According to rSCAN, Fe7Co (space group R-3m) has a total spin moment of 20.22 μB per formula unit.
According to DFT-r2SCAN, Gd2Sn2O7 (space group Fd-3m) (remark: other calculations of this phase find no net moment) has a total spin moment of 14.00 μB per formula unit.
At the HLE17 level, Cr$_2$Cu$_2$SbS$_6$ (space group C2/m, #12) (remark: another spin order may be lower) shows a total spin moment of 5.00 μB per formula unit.
At the r²SCANh level, PbMg$_{23}$N$_{16}$ (space group P1, #1) shows a total spin moment of 0.00 μB per formula unit.
At the DD-r²SCANH level, CaMnBr$_6$ (space group C2, #5) (remark: another spin order may be lower) shows a total spin moment of 3.00 μB per formula unit.
According to r²SCAN+rVV10, PdCl2 (space group P42/m) has a total spin moment of 0.00 μB per formula unit.
At the DFT-HSE06 level, Th2AsON (space group Cmmm) shows a total spin moment of 0.00 μB per formula unit.
According to DFT-HSE06, Fe3Si4 (space group C2/m) (remark: other calculations of this phase find no net moment) has a total spin moment of 5.89 μB per formula unit.
At the DFT-r2SCAN level, Zr$_3$MoN$_6$ (space group P4$_2$/nnm, #134) shows a total spin moment of 0.00 μB per formula unit.
According to DFT-r2SCAN, D022 VPt3 (space group I4/mmm) has a total spin moment of 0.00 μB per formula unit.
According to optB86b-vdW, BiInS$_2$ (space group R$\bar{3}$m, #166) has a total spin moment of 0.00 μB per formula unit.
At the DFT-PBEsol level, FeCo$_2$Ni (space group I4/mmm, #139) (remark: another spin order may be lower) shows a total spin moment of 6.35 μB per formula unit.